r²SCAN+U+rVV10 predicts that monoclinic TlFe2Cl8 in #12 has a mean energy of the filled chlorine 3p states measured from the valence band edge of -2.46 eV.
r²SCAN+rVV10 gives hexagonal PuHBr2 in #194 a mean energy of the filled bromine 4p states measured from the valence band edge of -3.50 eV.
r²SCAN+rVV10 gives orthorhombic RbHgPuS3 in #63 a mean energy of the filled plutonium 5f states measured from the valence band edge of -0.73 eV, a S 3p orbital occupancy per atom of 4.8 and a mean energy of the filled sulfur 3p states measured from the valence band edge of -2.99 eV.
r²SCAN+rVV10 gives orthorhombic CsGdZnS3 in #63 a mean energy of the filled zinc 3d states measured from the valence band edge of -6.04 eV, a S 3p orbital occupancy per atom of 5.0 and a mean energy of the filled sulfur 3p states measured from the valence band edge of -1.61 eV.
r²SCAN+rVV10 predicts that monoclinic Rb2MgPaSe4 in #10 has a mean energy of the filled selenium 4p states measured from the valence band edge of -2.95 eV.
DFT (r2SCAN) gives rhombohedral Na4Cr3NpS8 in #166 a mean energy of the filled sulfur 3p states measured from the valence band edge of -3.63 eV.
r²SCAN+rVV10 gives CuGaI4 in I-4 a mean energy of the filled iodine 5p states measured from the valence band edge of -2.53 eV.
r²SCAN+rVV10 gives rhombohedral Cs4TlCl6 in #148 a mean energy of the filled chlorine 3p states measured from the valence band edge of -1.92 eV.
r²SCAN+rVV10 predicts that rhombohedral ThTa6Cl18 in #148 has a mean energy of the filled chlorine 3p states measured from the valence band edge of -4.81 eV.
r²SCAN+rVV10 gives monoclinic TlHgIBr2 in #11 a mean energy of the filled iodine 5p states measured from the valence band edge of -1.36 eV, a Br 4p orbital occupancy per atom of 5.5 and a mean energy of the filled bromine 4p states measured from the valence band edge of -1.65 eV.
r²SCAN+U gives trigonal CsBaPuCl6 in #163 a mean energy of the filled plutonium 5f states measured from the valence band edge of -0.55 eV, a Cl 3p orbital occupancy per atom of 5.6 and a mean energy of the filled chlorine 3p states measured from the valence band edge of -2.63 eV.
r²SCAN+rVV10 gives triclinic AgVP2Se6 in #1 a mean energy of the filled selenium 4p states measured from the valence band edge of -3.08 eV.
DFT (r2SCAN) predicts that monoclinic CoInTiSe3 in #11 has a mean energy of the filled titanium 3d states measured from the valence band edge of -2.50 eV, a Se 4p orbital occupancy per atom of 4.6 and a mean energy of the filled selenium 4p states measured from the valence band edge of -3.38 eV.
DFT (r2SCAN) predicts that CoGa2S4 in I-4 has a mean energy of the filled sulfur 3p states measured from the valence band edge of -2.77 eV.
DFT (r2SCAN) predicts that marrite (AgPbAsS3) has a mean energy of the filled arsenic 4s states measured from the valence band edge of -10.65 eV, an As 4p orbital occupancy per atom of 2.8, a S 3p orbital occupancy per atom of 4.6 and a mean energy of the filled sulfur 3p states measured from the valence band edge of -2.72 eV.
r²SCAN+rVV10 gives Tl2HgReCl8 in P-1 a mean energy of the filled rhenium 5d states measured from the valence band edge of -3.06 eV, a Cl 3p orbital occupancy per atom of 5.4 and a mean energy of the filled chlorine 3p states measured from the valence band edge of -2.91 eV.
r²SCAN+rVV10 gives Rb2NaUSe4 in P2/m a mean energy of the filled selenium 4p states measured from the valence band edge of -1.43 eV.
r²SCAN+U+rVV10 gives RbScVBr6 in P-31c a mean energy of the filled bromine 4p states measured from the valence band edge of -2.87 eV.
DFT (r2SCAN) gives orthorhombic TlFe2Se2 in #63 a mean energy of the filled selenium 4p states measured from the valence band edge of -4.29 eV.
DFT (r2SCAN) gives skutterudite Co2Ge3S3 in R-3 a mean energy of the filled sulfur 3p states measured from the valence band edge of -4.55 eV.
r²SCAN+rVV10 gives monoclinic CsLiCeSe3 in #11 a mean energy of the filled selenium 4p states measured from the valence band edge of -1.17 eV.
r²SCAN+rVV10 predicts that orthorhombic LaScTe3 in #62 has a mean energy of the filled tellurium 5s states measured from the valence band edge of -10.81 eV, a Te 5p orbital occupancy per atom of 4.6 and a mean energy of the filled tellurium 5p states measured from the valence band edge of -2.42 eV.
r²SCAN+rVV10 gives monoclinic K3Ag3Ta2S8 in #15 a mean energy of the filled sulfur 3p states measured from the valence band edge of -2.45 eV.
DFT (r2SCAN) gives monoclinic TlV5S8 in #8 a mean energy of the filled sulfur 3p states measured from the valence band edge of -3.67 eV.
r²SCAN+rVV10 predicts that RbHoTe2 in R-3m has a mean energy of the filled tellurium 5p states measured from the valence band edge of -1.74 eV.
r²SCAN+rVV10 predicts that monoclinic Tl3SBr in #12 has a mean energy of the filled bromine 4p states measured from the valence band edge of -3.06 eV.
r²SCAN+rVV10 gives monoclinic RbTlS5 in #8 a mean energy of the filled sulfur 3p states measured from the valence band edge of -3.38 eV.
r²SCAN+rVV10 predicts that monoclinic Ag2SnTe2 in #6 has a mean energy of the filled tellurium 5s states measured from the valence band edge of -11.51 eV, a Te 5p orbital occupancy per atom of 4.6 and a mean energy of the filled tellurium 5p states measured from the valence band edge of -2.92 eV.
r²SCAN+rVV10 gives cubic CsNa3Pb4Br12 in #204 a mean energy of the filled bromine 4p states measured from the valence band edge of -2.19 eV.
r²SCAN+rVV10 predicts that orthorhombic Ba2YScTe5 in #36 has a mean energy of the filled tellurium 5s states measured from the valence band edge of -10.24 eV, a Te 5p orbital occupancy per atom of 5.0 and a mean energy of the filled tellurium 5p states measured from the valence band edge of -1.86 eV.
r²SCAN+rVV10 predicts that orthorhombic Ba3AlSb3 in #64 has a mean energy of the filled antimony 5p states measured from the valence band edge of -1.33 eV.
r²SCAN+U+rVV10 predicts that orthorhombic Pb3MnCl8 in #21 has a mean energy of the filled chlorine 3p states measured from the valence band edge of -2.36 eV.